DFT results

We ran r2SCAN+rVV10 on tetragonal LiLaTe2 (lithium lanthanum telluride) (space group I41/amd, no. 141) and found that its volume of the unit cell is 514.4 Å³ and its number of atoms in the cell is 16.
When hexagonal Ga-Sn compound GaSn (space group P63/mmc, no. 194) is calculated with PBE, the volume of the unit cell is 100.1 Å³ and the number of atoms in the cell is 4.
We ran r2SCAN on orthorhombic La-Ti-Rh compound LaTi6Rh3 (space group Cmcm, no. 63) and found that its conventional cell volume is 714.8 Å³ and its number of formula units Z is 4.
We ran HSE06 on tetragonal Si3C4 (space group P42/mnm, no. 136) and found that its volume of the unit cell is 289.2 Å³ and its number of atoms in the cell is 28.
When half-Heusler YPdSb (space group F-43m) is calculated with r2SCAN+rVV10, the cell volume is 281.3 Å³ and the number of atoms in the cell is 12.
We ran r2SCAN on tetragonal La-Pd-Zn-Al compound La2PdZn4Al3 (space group P-4m2, no. 115) and found that its unit cell volume (10 atoms) is 198.4 Å³.
We ran BEEF-vdW on Zr2Pt2Te3Se5 (space group Pm) and found that its volume of the unit cell is 337.1 Å³ and its number of atoms in the cell is 12.
We ran PBE+U on tetragonal EuZn2GaGe (europium zinc gallium germanide) (space group P4/nmm, no. 129) and found that its volume of the unit cell is 202.8 Å³ and its number of atoms in the cell is 10.